Simulation summary

compound	symmetry	method	longest distance from Ce to its first shell of neighbours [Å]
CeRu2CP	Cmcm	r²SCAN	2.668